the RPA on a reaction (on r2SCAN's orbitals) run on cubic potassium hexahydridosilicate (space group Fm-3m, no. 225), reaction: release_H2 finished: RPA H2 release energy = 0.43 eV per molecule
the RPA on a reaction (on r2SCAN's orbitals, with some energies from r2SCAN) run on Sc7Pd3H8 (space group P4/mmm, no. 123), reaction: release_H2 (remark: with the correction of another form of a product) finished: RPA H2 release energy = 1.92 eV per molecule